First-principles data

MACE-MPA-0 (machine-learned potential) run on Pd₃PtSi₄ [Pm] finished: conventional cell volume = 118.7 Å³, number of formula units Z = 1
r2SCAN+U+rVV10 run on Sr₂MnFeO₄ [I-42m] finished: unit-cell volume (16 atoms) = 222.4 Å³, volume per atom = 13.90 Å³
GGA-PBEsol run on W6GeSi [Pm-3] finished: cell volume = 119.3 Å³, number of formula units Z = 1, volume per atom = 14.91 Å³
r²SCAN run on iodyl fluoride [Cc] finished: volume of the unit cell (Z = 4) = 273.0 Å³